First-principles data

| Crystal | Symmetry | Case | Functional | Remark | Result |
|---|---|---|---|---|---|
| C9H13ClN2O6 | P21 | - | r²SCAN+rVV10 | - | nearest-neighbour H–O distance 0.97 angstrom; nearest-neighbour H–N distance 1.03 angstrom; nearest-neighbour C–H distance 1.08 angstrom; nearest-neighbour C–O distance 1.22 angstrom; nearest-neighbour O–N distance 1.23 angstrom; shortest C–C bond length 1.38 angstrom |
| Rb2Ag2HfTe4 | C222 | - | r²SCAN+rVV10 | - | number of electrons in occupied 4p states per Rb atom 6.0; VBM-referenced center of mass of the occupied Rb 4p partial DOS -11.52 eV; number of electrons in occupied 4d states per Ag atom 9.9; VBM-referenced center of mass of the occupied Ag 4d partial DOS -4.08 eV; number of electrons in occupied 5d states per Hf atom 3.0; number of electrons in occupied 5s states per Te atom 1.8 |
| P3N3Cl3F3 | Cmc21 | - | r²SCAN+rVV10 | - | modulus of rigidity 7.2 GPa; modulus of elasticity in tension 17.8 GPa; lateral contraction ratio ν 0.24; mass density 2.31 g/cc; incompressibility K 11.3 GPa; A^U 0.79 |
| KOsBr6 | R-3m | - | r²SCAN+rVV10 | - | electric field gradient (EFG) Vzz at potassium nuclei -0.77 ×10²¹ V/m²; EFG asymmetry (K) 0.00; absolute value of the nuclear quadrupole coupling constant of potassium 1.13 MHz; highest K NQR frequency 0.565 MHz; electric field gradient (EFG) Vzz at bromine nuclei 40.6 ×10²¹ V/m²; EFG asymmetry (Br) 0.08 |
| CsNiScS3 | P2_1/m | - | r²SCAN+rVV10 | - | Ni 3d projected DOS at the Fermi level (states/eV per Ni atom) 0.70; Sc 3d projected DOS at the Fermi level (states/eV per Sc atom) 0.049; S 3p projected DOS at the Fermi level (states/eV per S atom) 0.23 |
| Ti4Zn | I4/mmm | -1.2% isotropic strain within the (100) plane | HSE06 hybrid DFT | - | wavenumber of the lowest-lying optical phonon at the Brillouin zone centre (negative if imaginary) 155.3 cm⁻¹ |
| ordered HfAs0.5P0.5 | R3m | - | r2SCAN meta-GGA | - | solar-weighted absorptance of an optically thick sample 47 %; daylight transmittance of a 10 nm film 22 %; hyperbolic bandwidth 0.00 eV; interband ε2 averaged over 800–2500 nm 36 |
| BaSrMgAs2 | Cmc21 | - | r²SCAN+rVV10 | - | a-axis lattice thermal conductivity at 300 K (r2SCAN, phonon BTE) 3.27 W/m·K; lattice thermal cond. κ_latt ∥ b (T = 300 K, r2SCAN, Boltzmann eq.) 1.80 W/m·K; c-axis lattice thermal conductivity at 300 K from the Boltzmann transport equation with r2SCAN 2.51 W/m·K; phonon mean-free-path at a normalised accumulated thermal conductivity of 0.5 at 300 K (Peierls–Boltzmann equation, r²SCAN) 32.4 nm; r2SCAN-BTE orientationally averaged lattice thermal conductivity at 300 K in the isotopically pure limit 2.54 W/m·K; four-phonon scattering fraction for heat-carrying modes at 300 K from the Boltzmann transport equation with r2SCAN 4.6 % |
| ordered Mg0.5Hg0.5Se | P1 | temp. 300 K | r²SCAN+rVV10 | - | cubic anharmonic force as a percentage of the harmonic force at classical thermal displacements 24; Γ_4ph as a percentage of Γ_total for heat-carrying phonons 28; percentage contribution of tunneling to thermal conductivity 16 |
| KNpSnCl6 | P-31c | - | r²SCAN+U | - | total magnetic moment per atom 0.44 μ_B/atom |
| HfNbTi3C5 | I4mm | (110) face, 4.4 Å thick layer | HSE12s | - | work function φ 3.39 eV |
| amorphous SiO2 | - | holes trapped by the film itself, mean over sites | HSE06 hybrid DFT | this method failed its lab check; a learned potential made the glass; HSE06 spreads holes too much in silica; often metastable | (1+/0) CTL above the VBM -0.05 eV; (1+/0) CTL below the CBM 7.54 eV |